First-principles data

Experiment gives Be (hcp, P63/mmc) at ambient pressure a standard entropy of 9.5 J/(mol K) (298 K).
Q: What does PBEsol give for hexagonal Be (beryllium) (P6₃/mmc) (at a pressure of 1.5 GPa)?
A: The entropy at 298.15 K is 8.554 J/(mol K).

Q: What does PBEsol give for rhombohedral AgLi (R3̄m)?
A: The mean linear thermal expansion coefficient at 300 K is 31.94 10⁻⁶/K, the mean Grüneisen parameter at 300 K is 1.921, the heat capacity at constant pressure at 300 K is 47.34 J/(mol K) and the entropy at 298.15 K is 67.70 J/(mol K).

Task: estimate the PET-OMat, quasi-harmonic to first order, at constant pressure (on a structure that the potential relaxed and DFT didn't) result for Ca2PdCu2Zn4 (C2/m).
Answer: heat capacity at constant pressure at 300 K by a learned potential 224.1 J/(mol K)

Task: estimate the r²SCAN, harmonic, at constant volume result for cubic CuIrRhSn (F4̄3m) (element: Sn).
Answer: harmonic heat capacity at 298 K by r2SCAN 95.2 J/(mol K)